Computed values

CuMg₂WO₆ (P1) by r2SCAN+U -> mean Cu spin moment together with the spin it induces in its surroundings 1 μB
LaCoIn (C2/m) by r2SCAN -> mean Co spin moment together with the spin it induces in its surroundings 0.51 μB
InCrTeO₆ (P3̄1c) by r2SCAN+U -> mean Cr spin moment together with the spin it induces in its surroundings 3 μB
SrYOsO6 (P-31c) by r2SCAN -> mean Os spin moment together with the spin it induces in its surroundings 0.99 μB
Rb₂VIBr₅ (Imm2) by r2SCAN+U+rVV10 -> mean V spin moment together with the spin it induces in its surroundings 1 μB
BaMn2(PO4)2 (R-3) by r2SCAN+U -> mean Mn spin moment together with the spin it induces in its surroundings 5 μB
LiEuAsS₃ (P2₁/c) by r2SCAN+U -> mean Eu spin moment together with the spin it induces in its surroundings 6.98 μB
LiGd₂OsO₆ (P2₁/c) by r2SCAN -> mean Gd spin moment together with the spin it induces in its surroundings 7 μB, mean Os spin moment together with the spin it induces in its surroundings 3 μB
CeCoF₆ (R3̄m) by r2SCAN+U -> mean Co spin moment together with the spin it induces in its surroundings 3 μB
Sr₂CoHfO₆ (P4/mmm) by r2SCAN -> mean Co spin moment together with the spin it induces in its surroundings 2.58 μB
K₃ZnFe₂F₉ (C2) by r2SCAN+U -> mean Fe spin moment together with the spin it induces in its surroundings 4 μB
Rb2NiCo2S4 (Fmmm) by r2SCAN -> mean Co spin moment together with the spin it induces in its surroundings 1 μB
Ti₄NiAu (P4/mmm) by r2SCAN -> mean Ni spin moment together with the spin it induces in its surroundings 0.28 μB
AcFeN2 (P3121) by r2SCAN -> mean Fe spin moment together with the spin it induces in its surroundings 3.87 μB
MnCuAs (Pnma) by r2SCAN -> mean Mn spin moment together with the spin it induces in its surroundings 4.56 μB
Ba₂MgNbO₆ (Fm3̄m) by r2SCAN -> mean O spin moment together with the spin it induces in its surroundings 0.17 μB
Ba₂CeReO₆ (C2/m) by r2SCAN -> mean Re spin moment together with the spin it induces in its surroundings 2.93 μB
Cu₂MgO₄ (Fd3̄m) by r2SCAN -> mean Cu spin moment together with the spin it induces in its surroundings 2 μB
La₅Re₂O₁₂ (C2/m) by r2SCAN (remark: The state that began with all its spins parallel has moments of quite other sizes, and lies 25 meV per spin above this order in r2SCAN, which is far less than in the model. So its spins don't follow the model, and none of these values can be relied on) -> mean Re spin moment together with the spin it induces in its surroundings 1.06 μB
TlMn₂InBr₈ (C2/m) by r2SCAN+U+rVV10 -> mean Mn spin moment together with the spin it induces in its surroundings 5 μB
NaAc2OsO6 (P21/c) by r2SCAN -> mean Os spin moment together with the spin it induces in its surroundings 3 μB
BaSmFe₂O₅ (P4/mmm) by r2SCAN -> mean Fe spin moment together with the spin it induces in its surroundings 4.26 μB
SrBiFeO₄ (P2₁/m) by r2SCAN+U -> mean Fe spin moment together with the spin it induces in its surroundings 5 μB
BaLa(BO₃)₂ (R3̄) by r2SCAN -> mean O spin moment together with the spin it induces in its surroundings 0.17 μB